Calculated properties

monoclinic Sc₆BiAs₂Se₃ [C2/m]; r2SCAN meta-GGA; mean imaginary dielectric constant ε₂ due to interband transitions at wavelengths of 800 to 2500 nm 13
tetragonal Zr₂Pd₂Cu [P4/mbm]; r2SCAN meta-GGA; mean imaginary dielectric constant ε₂ due to interband transitions at wavelengths of 800 to 2500 nm 37